We ran PET-OMAD-S (machine-learned potential) on AlMg4Sb (R-3m) and found that its cell volume (hexagonal axes) is 447.3 Å³ and its number of atoms in the cell is 18.